{"compound": "Mg2Cd3InCu2", "space_group": "C222", "method": "vdW-DF-C09", "cell volume V [Å³]": 288.0, "number of atoms in the cell": 16}
{"compound": "W2PtPd3", "space_group": "Pmm2", "method": "r2SCAN meta-GGA", "cell volume V (6 atoms) [Å³]": 89.47}
{"compound": "VPdAl2", "space_group": "P4/mmm", "method": "DFT (PBEsol)", "cell volume V (4 atoms) [Å³]": 56.13}
{"compound": "Sc4Co2CuGa", "space_group": "R-3m", "method": "r2SCAN meta-GGA", "cell volume V (hexagonal axes, Z = 3) [Å³]": 404.6}